* In9B [P2_1/m]: DFT (r2SCAN) cell volume per atom 24.6 Å3/atom